Simulation summary

- HfTi₃C₄ in Pm-3m: r2SCAN meta-GGA (remark: doubtful: it includes the strain energy of another functional's geometry) ΔE_mix vs. Fm-3m TiC and Fm-3m HfC 51.11 meV/atom